Task: estimate the DFT-r2SCAN result for ThCr2Si2-type SrCo2P2 (I4/mmm).
Answer: reflectivity (450 nm) 35 %, reflectivity (550 nm) 42 %, reflectivity (633 nm) 43 % and reflectivity (650 nm) 45 %

Q: What does DFT-r2SCAN give for Nb<sub>2</sub>Co<sub>3</sub>Ni<sub>3</sub> (Pmmm, #47)?
A: The reflectivity (450 nm) is 66 %, the reflectivity (550 nm) is 65 %, the reflectivity (633 nm) is 66 % and the reflectivity (650 nm) is 66 %.

Task: estimate the DFT-r2SCAN result for BaSrAgGe (F-43m).
Answer: reflectivity (450 nm) 61 %, reflectivity (550 nm) 46 %, reflectivity (633 nm) 42 % and reflectivity (650 nm) 44 %

Task: estimate the DFT-r2SCAN result for ordered K<sub>0.5</sub>Na<sub>1.5</sub>ZnGe (Pm, #6).
Answer: reflectivity (450 nm) 48 %, reflectivity (550 nm) 49 %, reflectivity (633 nm) 45 % and reflectivity (650 nm) 45 %

Task: estimate the DFT-r2SCAN result for NiRhCuAl (F-43m, #216).
Answer: reflectivity (450 nm) 54 %, reflectivity (550 nm) 54 %, reflectivity (633 nm) 57 % and reflectivity (650 nm) 58 %

Task: estimate the DFT-r2SCAN result for La6RuIrPt2 intermetallic (R3, No. 146).
Answer: reflectivity (450 nm) 44 %, reflectivity (550 nm) 49 %, reflectivity (633 nm) 50 % and reflectivity (650 nm) 51 %

Task: estimate the r2SCAN+rVV10 result for SrLa<sub>6</sub>Te<sub>8</sub> (Fm-3m, #225).
Answer: reflectivity (450 nm) 27 %, reflectivity (550 nm) 16 %, reflectivity (633 nm) 15 % and reflectivity (650 nm) 16 %

Q: What does DFT-r2SCAN give for Hf<sub>3</sub>Ru<sub>3</sub>GeSi<sub>2</sub> (P-62m, #189)?
A: The reflectivity (450 nm) is 51 %, the reflectivity (550 nm) is 51 %, the reflectivity (633 nm) is 50 % and the reflectivity (650 nm) is 49 %.

Task: estimate the DFT-r2SCAN result for Pd<sub>7</sub>InBi<sub>2</sub>Sb<sub>2</sub> (C2/m, #12).
Answer: reflectivity (450 nm) 63 %, reflectivity (550 nm) 68 %, reflectivity (633 nm) 70 % and reflectivity (650 nm) 71 %

Q: What does DFT-r2SCAN give for Zr2TaGe2 (P4/mbm)?
A: The reflectivity (450 nm) is 44 %, the reflectivity (550 nm) is 46 %, the reflectivity (633 nm) is 47 % and the reflectivity (650 nm) is 48 %.

Task: estimate the DFT-r2SCAN result for Ca<sub>2</sub>PtGa<sub>6</sub> (P-3m1, #164).
Answer: reflectivity (450 nm) 59 %, reflectivity (550 nm) 63 %, reflectivity (633 nm) 69 % and reflectivity (650 nm) 70 %

Task: estimate the DFT-r2SCAN result for Mg<sub>4</sub>NiCu (P6<sub>2</sub>22, #180).
Answer: reflectivity (450 nm) 73 %, reflectivity (550 nm) 72 %, reflectivity (633 nm) 74 % and reflectivity (650 nm) 74 %

Q: What does r2SCAN+rVV10 give for Ba3Pd4Bi2Sb2 (P-3m1)?
A: The reflectivity (450 nm) is 38 %, the reflectivity (550 nm) is 42 %, the reflectivity (633 nm) is 46 % and the reflectivity (650 nm) is 45 %.

Q: What does DFT-r2SCAN give for Ta<sub>2</sub>FeCoRh<sub>2</sub>Zn<sub>2</sub> (P-4m2, #115)?
A: The reflectivity (450 nm) is 50 %, the reflectivity (550 nm) is 51 %, the reflectivity (633 nm) is 51 % and the reflectivity (650 nm) is 50 %.

Task: estimate the DFT-r2SCAN result for SrIr<sub>2</sub>Ga<sub>2</sub> (Fddd, #70).
Answer: reflectivity (450 nm) 48 %, reflectivity (550 nm) 44 %, reflectivity (633 nm) 43 % and reflectivity (650 nm) 43 %

Task: estimate the DFT-r2SCAN result for Sc<sub>5</sub>RuAu<sub>4</sub> (P4/mmm, #123).
Answer: reflectivity (450 nm) 34 %, reflectivity (550 nm) 40 %, reflectivity (633 nm) 44 % and reflectivity (650 nm) 46 %

Q: What does DFT-r2SCAN give for Ba<sub>3</sub>Cu<sub>11</sub> (Immm, #71)?
A: The reflectivity (450 nm) is 50 %, the reflectivity (550 nm) is 56 %, the reflectivity (633 nm) is 58 % and the reflectivity (650 nm) is 59 %.

Q: What does DFT-r2SCAN give for Y<sub>2</sub>IrAu (Fm-3m, #225)?
A: The reflectivity (450 nm) is 38 %, the reflectivity (550 nm) is 40 %, the reflectivity (633 nm) is 44 % and the reflectivity (650 nm) is 44 %.

Task: estimate the DFT-r2SCAN result for LaAg<sub>2</sub>Zn<sub>10</sub> (Fmmm, #69).
Answer: reflectivity (450 nm) 68 %, reflectivity (550 nm) 73 %, reflectivity (633 nm) 69 % and reflectivity (650 nm) 69 %

Task: estimate the DFT-r2SCAN result for NaAuGe (Imm2).
Answer: reflectivity (450 nm) 54 %, reflectivity (550 nm) 48 %, reflectivity (633 nm) 50 % and reflectivity (650 nm) 50 %

Task: estimate the DFT-r2SCAN result for BaCoGa<sub>3</sub> (Pm-3m, #221).
Answer: reflectivity (450 nm) 56 %, reflectivity (550 nm) 50 %, reflectivity (633 nm) 50 % and reflectivity (650 nm) 49 %

Q: What does r2SCAN+rVV10 give for ordered Sr<sub>0.5</sub>Ca<sub>0.5</sub>YTe<sub>2</sub> (P2/m, #10)?
A: The reflectivity (450 nm) is 20 %, the reflectivity (550 nm) is 12 %, the reflectivity (633 nm) is 10 % and the reflectivity (650 nm) is 10 %.

Task: estimate the DFT-r2SCAN result for Ag2V3TeS6 (Amm2).
Answer: reflectivity (450 nm) 37 %, reflectivity (550 nm) 41 %, reflectivity (633 nm) 44 % and reflectivity (650 nm) 45 %

Q: What does DFT-r2SCAN give for BaYSi<sub>4</sub> (Pbam, #55)?
A: The reflectivity (450 nm) is 45 %, the reflectivity (550 nm) is 48 %, the reflectivity (633 nm) is 54 % and the reflectivity (650 nm) is 55 %.

Q: What does r2SCAN+rVV10 give for NiInZrTe<sub>3</sub> (P2<sub>1</sub>/m, #11)?
A: The reflectivity (450 nm) is 43 %, the reflectivity (550 nm) is 43 %, the reflectivity (633 nm) is 43 % and the reflectivity (650 nm) is 43 %.

Task: estimate the DFT-r2SCAN result for WIrZn (P4/nmm, #129).
Answer: reflectivity (450 nm) 56 %, reflectivity (550 nm) 58 %, reflectivity (633 nm) 55 % and reflectivity (650 nm) 55 %

Q: What does DFT-r2SCAN give for Zr2RhPd5 (Pbam)?
A: The reflectivity (450 nm) is 64 %, the reflectivity (550 nm) is 61 %, the reflectivity (633 nm) is 60 % and the reflectivity (650 nm) is 60 %.

Q: What does DFT-r2SCAN give for Fe<sub>6</sub>Co (R-3, #148)?
A: The reflectivity (450 nm) is 51 %, the reflectivity (550 nm) is 53 %, the reflectivity (633 nm) is 55 % and the reflectivity (650 nm) is 55 %.

Q: What does DFT-r2SCAN give for Ti<sub>11</sub>Sb<sub>5</sub> (I422, #97)?
A: The reflectivity (450 nm) is 43 %, the reflectivity (550 nm) is 47 %, the reflectivity (633 nm) is 54 % and the reflectivity (650 nm) is 55 %.

Task: estimate the DFT-r2SCAN result for Sr<sub>2</sub>Cu<sub>3</sub>Zn (Fmmm, #69).
Answer: reflectivity (450 nm) 52 %, reflectivity (550 nm) 61 %, reflectivity (633 nm) 62 % and reflectivity (650 nm) 61 %

Task: estimate the r2SCAN+rVV10 result for LaPtTe (C2/m).
Answer: reflectivity (450 nm) 42 %, reflectivity (550 nm) 43 %, reflectivity (633 nm) 42 % and reflectivity (650 nm) 43 %

Q: What does DFT-r2SCAN give for Mg2ZnGa9 (P4/mmm)?
A: The reflectivity (450 nm) is 90 %, the reflectivity (550 nm) is 89 %, the reflectivity (633 nm) is 90 % and the reflectivity (650 nm) is 90 %.